Simulation summary

Crystal  Symmetry  Theory  Result
SrAg2Te2  P-3m1  HSE06  conventional cell volume 148.1 Å³; number of formula units Z 1
NbAu4  I4/mmm  r²SCAN  conventional cell volume (10 atoms) 175.1 Å³